orthorhombic silver strontium tin selenide (Ag2SrSnSe4) [I222] / r2SCAN+rVV10 / volumetric mass density 5.79 g/cm³ / energy above the lowest-energy combination of other phases 7 meV/atom / cohesive energy 3.62 eV/atom